Calculated properties

compound; symmetry; functional; result
orthorhombic ThBrCl3; Cmcm; HSE06; calculated single-layer band gap 4.31 eV
trigonal K2PtO6H6; P-3; HSE06; calculated single-layer band gap 5.04 eV
hexagonal tungsten diselenide; P-6m2; HSE06; calculated single-layer band gap 2.02 eV
CoHfCl6; C2/c; r²SCAN+U+rVV10; "calculated single-layer band gap 3.31 eV; calculated smallest monolayer direct gap within a single spin channel 3.48 eV; calculated energy gap of an isolated layer including spin–orbit effects 3.30 eV"
monoclinic SiSb; C2/m; HSE06; calculated single-layer band gap 1.89 eV